## cubic Sr2CaWO6, mobile electrons
HSE06 + spin-orbit coupling results
Seebeck coefficient at 900 K (doping 1e+18 per cm³): -777 μV/K
Seebeck coefficient at 900 K (doping 1e+19 per cm³): -578 μV/K
Seebeck coefficient at 900 K (doping 1e+20 per cm³): -380 μV/K
Seebeck coefficient at 900 K (doping 1e+21 per cm³): -185 μV/K

## tetragonal Sr2CaBN3 (P4/mmm, #123), p-type transport
r2SCAN + spin-orbit coupling results
Seebeck coefficient at 900 K (doping 1e+18 per cm³): 696 μV/K
Seebeck coefficient at 900 K (doping 1e+19 per cm³): 505 μV/K
Seebeck coefficient at 900 K (doping 1e+20 per cm³): 307 μV/K
Seebeck coefficient at 900 K (doping 1e+21 per cm³): 118 μV/K